DFT results

compound, theory, interface energy [J m-2]
Si(001) covered by MgIn, r2SCAN, 0.86
4H-SiC(0001) covered by LaRh₂, r2SCAN, 0.87
TiGe2 on Cd2SeTe(001), r2SCAN, 0.706
SiGe(001) covered by Nb₃Au, r2SCAN, 0.50
BP(001) covered by Be, r2SCAN, 2.00
TiPt8 on 3C-SiC(001), r2SCAN, 0.70
SiGe(110) covered by VIr, r2SCAN, 0.48
TaIr3 on 6H-SiC(000-1), r2SCAN, 1.57